When C₁₀H₁₄N₂O₅ (P1, no. 1) is calculated with r2SCAN+rVV10, the energy spacing of the two uppermost valence bands is 0.04 eV.
We ran HSE on CuMgMn3O8 (C2/m) and found that its calculated minimum direct band gap is 3.36 eV.
When a Sr substitutional on La (Sr_{La}) in La₂IrRh₃Ga₄ (C222, no. 21) (1/6 substitution) is calculated with r²SCAN, the near-Fermi-level density of states (DOS, window half-width ≈ 0.4 eV) is 0.460 states/eV per atom.
We ran rVV10 on Sn₃S₂SeTe₃ (R3, no. 146) and found that its stiffness matrix element C33 is 26.65 GPa, its stiffness matrix element C44 is 6.45 GPa and its polycrystalline Poisson's ratio ν (Hill average) is 0.381.